Computed values

Formula  Space group  Theory  Calculated band gap, with any spin-orbit shift, less the depth of the self-trapped electron's level [eV]
Cl6GaKNaRb  P21  derived from HSE06, and from the study of self-trapping (r²SCAN, with the carrier's self-interaction removed), with any spin-orbit correction  2.22
ilmenite-type lithium niobate  R-3  derived from HSE06, and from the study of self-trapping (r²SCAN, with the carrier's self-interaction removed), with any spin-orbit correction  3.51